{"compound": "Na3Cr2P3S12", "space_group": "P21/c, monoclinic", "method": "r2SCAN meta-GGA", "energy above the convex hull [meV per atom]": 0.0, "crystal binding energy relative to isolated atoms [eV per atom]": 3.61, "calculated density [g/cc]": 2.25}
{"compound": "Na3As", "space_group": "P63/mmc, hexagonal", "method": "r2SCAN shifted to the HSE06 gap", "refractive index in the long-wavelength limit": 2.73, "electronic dielectric constant": 7.45, "refractive index n (λ = 589 nm)": 3.08, "optical anisotropy Δn in the long-wavelength limit": 0.028, "birefringence value (Δn) at λ = 589 nm": 0.183, "direct absorption edge (α = 1 μm⁻¹) [eV]": 0.82}
{"compound": "Sn3Ge3Pb2", "space_group": "R3m, rhombohedral", "method": "r2SCAN meta-GGA", "lowest optical phonon frequency at Γ (imaginary shown as negative) [cm⁻¹]": 27.01}
{"compound": "La3Fe2Ga9", "space_group": "Immm, orthorhombic", "method": "r2SCAN meta-GGA", "DOS at the Fermi level [per eV per atom]": 0.41}